{"compound": "Sr4RhNbO8", "space_group": "Cmmm, No. 65", "method": "DFT-r2SCAN", "B/G ratio": 1.88, "speed of longitudinal sound waves [km/s]": 6.51, "transverse sound velocity [km/s]": 3.63, "Debye sound velocity vD [km/s]": 4.05, "characteristic Debye temperature Θ [K]": 499, "minimum lattice thermal conductivity [W/(m K)]": 1.3}
{"compound": "Ti3ZnAl", "space_group": "Cmcm, No. 63", "method": "DFT-r2SCAN", "remark": "metallic, and in good metals electrons carry most of the heat", "B/G ratio": 1.86, "speed of longitudinal sound waves [km/s]": 6.30, "transverse sound velocity [km/s]": 3.52, "Debye sound velocity vD [km/s]": 3.92, "characteristic Debye temperature Θ [K]": 462, "minimum lattice thermal conductivity [W/(m K)]": 1.2}
{"compound": "ScNb2Pd9", "space_group": "I4/mmm", "method": "DFT-r2SCAN", "remark": "metallic, and in good metals electrons carry most of the heat", "B/G ratio": 2.40, "speed of longitudinal sound waves [km/s]": 5.28, "transverse sound velocity [km/s]": 2.73, "Debye sound velocity vD [km/s]": 3.06, "characteristic Debye temperature Θ [K]": 365, "minimum lattice thermal conductivity [W/(m K)]": 0.96}
{"compound": "La2CoAl4Ge2", "space_group": "I4/mmm, No. 139", "method": "DFT-r2SCAN", "remark": "metallic, and in good metals electrons carry most of the heat", "B/G ratio": 1.41, "speed of longitudinal sound waves [km/s]": 5.47, "transverse sound velocity [km/s]": 3.30, "Debye sound velocity vD [km/s]": 3.65, "characteristic Debye temperature Θ [K]": 400, "minimum lattice thermal conductivity [W/(m K)]": 0.91}
{"compound": "Cu2GaSe2S", "space_group": "Cc, No. 9", "method": "DFT-r2SCAN", "remark": "metallic, and in good metals electrons carry most of the heat", "B/G ratio": 2.83, "speed of longitudinal sound waves [km/s]": 4.58, "transverse sound velocity [km/s]": 2.25, "Debye sound velocity vD [km/s]": 2.52, "characteristic Debye temperature Θ [K]": 276, "minimum lattice thermal conductivity [W/(m K)]": 0.68}
{"compound": "ScAsO3", "space_group": "C2/c, No. 15", "method": "DFT-r2SCAN", "B/G ratio": 1.79, "speed of longitudinal sound waves [km/s]": 5.96, "transverse sound velocity [km/s]": 3.37, "Debye sound velocity vD [km/s]": 3.75, "characteristic Debye temperature Θ [K]": 467, "minimum lattice thermal conductivity [W/(m K)]": 1.2}
{"compound": "Ni2IrB", "space_group": "Cmcm, No. 63", "method": "DFT-r2SCAN", "remark": "metallic, and in good metals electrons carry most of the heat", "B/G ratio": 3.11, "speed of longitudinal sound waves [km/s]": 5.48, "transverse sound velocity [km/s]": 2.60, "Debye sound velocity vD [km/s]": 2.92, "characteristic Debye temperature Θ [K]": 401, "minimum lattice thermal conductivity [W/(m K)]": 1.3}
{"compound": "Sc3RuRh2Si3", "space_group": "Amm2, No. 38", "method": "DFT-r2SCAN", "remark": "metallic, and in good metals electrons carry most of the heat", "B/G ratio": 1.77, "speed of longitudinal sound waves [km/s]": 6.81, "transverse sound velocity [km/s]": 3.86, "Debye sound velocity vD [km/s]": 4.29, "characteristic Debye temperature Θ [K]": 512, "minimum lattice thermal conductivity [W/(m K)]": 1.3}
{"compound": "VRuB", "space_group": "P-62m, No. 189", "method": "DFT-r2SCAN", "remark": "metallic, and in good metals electrons carry most of the heat", "B/G ratio": 1.71, "speed of longitudinal sound waves [km/s]": 7.91, "transverse sound velocity [km/s]": 4.53, "Debye sound velocity vD [km/s]": 5.04, "characteristic Debye temperature Θ [K]": 680, "minimum lattice thermal conductivity [W/(m K)]": 1.9}
{"compound": "CaIr2GaSi", "space_group": "P4/nmm, No. 129", "method": "DFT-r2SCAN", "remark": "metallic, and in good metals electrons carry most of the heat", "B/G ratio": 2.67, "speed of longitudinal sound waves [km/s]": 4.83, "transverse sound velocity [km/s]": 2.41, "Debye sound velocity vD [km/s]": 2.71, "characteristic Debye temperature Θ [K]": 312, "minimum lattice thermal conductivity [W/(m K)]": 0.81}
{"compound": "La3RuTe", "space_group": "Pnma, No. 62", "method": "r2SCAN+rVV10", "remark": "metallic, and in good metals electrons carry most of the heat", "B/G ratio": 1.98, "speed of longitudinal sound waves [km/s]": 3.15, "transverse sound velocity [km/s]": 1.73, "Debye sound velocity vD [km/s]": 1.93, "characteristic Debye temperature Θ [K]": 185, "minimum lattice thermal conductivity [W/(m K)]": 0.38}
{"compound": "Ba4Te3S", "space_group": "Pmmm", "method": "r2SCAN+rVV10", "B/G ratio": 1.73, "speed of longitudinal sound waves [km/s]": 3.54, "transverse sound velocity [km/s]": 2.02, "Debye sound velocity vD [km/s]": 2.24, "characteristic Debye temperature Θ [K]": 194, "minimum lattice thermal conductivity [W/(m K)]": 0.36}
{"compound": "Y2CoIr3P4", "space_group": "P-4m2, No. 115", "method": "DFT-r2SCAN", "remark": "metallic, and in good metals electrons carry most of the heat", "B/G ratio": 2.84, "speed of longitudinal sound waves [km/s]": 5.22, "transverse sound velocity [km/s]": 2.56, "Debye sound velocity vD [km/s]": 2.87, "characteristic Debye temperature Θ [K]": 341, "minimum lattice thermal conductivity [W/(m K)]": 0.91}
{"compound": "SnO(SeO3)", "space_group": "Ima2, No. 46", "method": "DFT-r2SCAN", "B/G ratio": 1.90, "speed of longitudinal sound waves [km/s]": 4.58, "transverse sound velocity [km/s]": 2.55, "Debye sound velocity vD [km/s]": 2.84, "characteristic Debye temperature Θ [K]": 346, "minimum lattice thermal conductivity [W/(m K)]": 0.90}
{"compound": "C4H4BrKN2O3", "space_group": "P21/c", "method": "r2SCAN+rVV10", "B/G ratio": 2.53, "speed of longitudinal sound waves [km/s]": 3.75, "transverse sound velocity [km/s]": 1.91, "Debye sound velocity vD [km/s]": 2.14, "characteristic Debye temperature Θ [K]": 275, "minimum lattice thermal conductivity [W/(m K)]": 0.79}
{"compound": "Y4TeSe5", "space_group": "C2/m, No. 12", "method": "r2SCAN+rVV10", "B/G ratio": 1.75, "speed of longitudinal sound waves [km/s]": 3.89, "transverse sound velocity [km/s]": 2.22, "Debye sound velocity vD [km/s]": 2.46, "characteristic Debye temperature Θ [K]": 236, "minimum lattice thermal conductivity [W/(m K)]": 0.48}
{"compound": "Sc2O2S", "space_group": "P-3m1, No. 164", "method": "DFT-r2SCAN", "B/G ratio": 1.86, "speed of longitudinal sound waves [km/s]": 8.23, "transverse sound velocity [km/s]": 4.61, "Debye sound velocity vD [km/s]": 5.13, "characteristic Debye temperature Θ [K]": 641, "minimum lattice thermal conductivity [W/(m K)]": 1.7}
{"compound": "TiO2-II", "space_group": "Pbcn, No. 60", "method": "DFT-r2SCAN", "B/G ratio": 2.44, "speed of longitudinal sound waves [km/s]": 9.04, "transverse sound velocity [km/s]": 4.65, "Debye sound velocity vD [km/s]": 5.21, "characteristic Debye temperature Θ [K]": 715, "minimum lattice thermal conductivity [W/(m K)]": 2.2, "experiment": "TiO2 (rutile, P42/mnm): longitudinal speed of sound 9400 m/s, or 9.4 km/s (average value), transverse speed of sound 5.15 km/s (polycrystal), Debye temperature 760 K"}
{"compound": "Y4Ru3", "space_group": "I-43m, No. 217", "method": "DFT-r2SCAN", "remark": "metallic, and in good metals electrons carry most of the heat", "B/G ratio": 2.39, "speed of longitudinal sound waves [km/s]": 4.64, "transverse sound velocity [km/s]": 2.40, "Debye sound velocity vD [km/s]": 2.69, "characteristic Debye temperature Θ [K]": 287, "minimum lattice thermal conductivity [W/(m K)]": 0.67}
{"compound": "Ag5ZnAl6", "space_group": "C2/m, No. 12", "method": "DFT-r2SCAN", "remark": "metallic, and in good metals electrons carry most of the heat", "B/G ratio": 3.50, "speed of longitudinal sound waves [km/s]": 4.58, "transverse sound velocity [km/s]": 2.08, "Debye sound velocity vD [km/s]": 2.35, "characteristic Debye temperature Θ [K]": 276, "minimum lattice thermal conductivity [W/(m K)]": 0.76}
{"compound": "TmIrGe", "space_group": "Pnma, No. 62", "method": "DFT-r2SCAN", "remark": "metallic, and in good metals electrons carry most of the heat", "B/G ratio": 2.06, "speed of longitudinal sound waves [km/s]": 4.37, "transverse sound velocity [km/s]": 2.37, "Debye sound velocity vD [km/s]": 2.64, "characteristic Debye temperature Θ [K]": 300, "minimum lattice thermal conductivity [W/(m K)]": 0.74}
{"compound": "Sc3Ta2NbC6", "space_group": "C2/m", "method": "DFT-r2SCAN", "remark": "metallic, and in good metals electrons carry most of the heat", "B/G ratio": 1.31, "speed of longitudinal sound waves [km/s]": 7.89, "transverse sound velocity [km/s]": 4.85, "Debye sound velocity vD [km/s]": 5.35, "characteristic Debye temperature Θ [K]": 702, "minimum lattice thermal conductivity [W/(m K)]": 1.9}
{"compound": "La6ZnSn2", "space_group": "P-62m, No. 189", "method": "DFT-r2SCAN", "remark": "metallic, and in good metals electrons carry most of the heat", "B/G ratio": 1.97, "speed of longitudinal sound waves [km/s]": 3.41, "transverse sound velocity [km/s]": 1.88, "Debye sound velocity vD [km/s]": 2.09, "characteristic Debye temperature Θ [K]": 195, "minimum lattice thermal conductivity [W/(m K)]": 0.39}
{"compound": "La4AlSn3", "space_group": "Pmm2, No. 25", "method": "DFT-r2SCAN", "remark": "metallic, and in good metals electrons carry most of the heat", "B/G ratio": 1.82, "speed of longitudinal sound waves [km/s]": 4.01, "transverse sound velocity [km/s]": 2.26, "Debye sound velocity vD [km/s]": 2.51, "characteristic Debye temperature Θ [K]": 236, "minimum lattice thermal conductivity [W/(m K)]": 0.47}
{"compound": "β-ReCl4", "method": "r2SCAN+rVV10", "B/G ratio": 1.43, "speed of longitudinal sound waves [km/s]": 2.71, "transverse sound velocity [km/s]": 1.63, "Debye sound velocity vD [km/s]": 1.80, "characteristic Debye temperature Θ [K]": 187, "minimum lattice thermal conductivity [W/(m K)]": 0.40}
{"compound": "La6CoRh", "space_group": "R-3, No. 148", "method": "DFT-r2SCAN", "remark": "metallic, and in good metals electrons carry most of the heat", "B/G ratio": 2.81, "speed of longitudinal sound waves [km/s]": 2.87, "transverse sound velocity [km/s]": 1.41, "Debye sound velocity vD [km/s]": 1.58, "characteristic Debye temperature Θ [K]": 145, "minimum lattice thermal conductivity [W/(m K)]": 0.30}
{"compound": "NiCr3(PO4)4", "space_group": "Pm, No. 6", "method": "r2SCAN+U", "B/G ratio": 1.29, "speed of longitudinal sound waves [km/s]": 6.69, "transverse sound velocity [km/s]": 4.13, "Debye sound velocity vD [km/s]": 4.55, "characteristic Debye temperature Θ [K]": 614, "minimum lattice thermal conductivity [W/(m K)]": 1.7}
{"compound": "Mg2ScTaN4", "space_group": "P2/m, No. 10", "method": "DFT-r2SCAN", "B/G ratio": 1.35, "speed of longitudinal sound waves [km/s]": 7.90, "transverse sound velocity [km/s]": 4.83, "Debye sound velocity vD [km/s]": 5.33, "characteristic Debye temperature Θ [K]": 721, "minimum lattice thermal conductivity [W/(m K)]": 2.0}
{"compound": "BaPtIn", "space_group": "P213, No. 198", "method": "DFT-r2SCAN", "remark": "metallic, and in good metals electrons carry most of the heat", "B/G ratio": 4.71, "speed of longitudinal sound waves [km/s]": 2.76, "transverse sound velocity [km/s]": 1.12, "Debye sound velocity vD [km/s]": 1.27, "characteristic Debye temperature Θ [K]": 120, "minimum lattice thermal conductivity [W/(m K)]": 0.28}
{"compound": "MgHf2Mo", "space_group": "P4/mmm", "method": "DFT-r2SCAN", "remark": "metallic, and in good metals electrons carry most of the heat", "B/G ratio": 2.07, "speed of longitudinal sound waves [km/s]": 3.95, "transverse sound velocity [km/s]": 2.14, "Debye sound velocity vD [km/s]": 2.39, "characteristic Debye temperature Θ [K]": 261, "minimum lattice thermal conductivity [W/(m K)]": 0.62}
{"compound": "Sc3Zn4In2", "space_group": "C2/m, No. 12", "method": "DFT-r2SCAN", "remark": "metallic, and in good metals electrons carry most of the heat", "B/G ratio": 1.57, "speed of longitudinal sound waves [km/s]": 4.93, "transverse sound velocity [km/s]": 2.89, "Debye sound velocity vD [km/s]": 3.21, "characteristic Debye temperature Θ [K]": 357, "minimum lattice thermal conductivity [W/(m K)]": 0.83}
{"compound": "La2Rh2GeSi", "space_group": "P4mm, No. 99", "method": "DFT-r2SCAN", "remark": "metallic, and in good metals electrons carry most of the heat", "B/G ratio": 1.70, "speed of longitudinal sound waves [km/s]": 3.77, "transverse sound velocity [km/s]": 2.16, "Debye sound velocity vD [km/s]": 2.40, "characteristic Debye temperature Θ [K]": 256, "minimum lattice thermal conductivity [W/(m K)]": 0.58}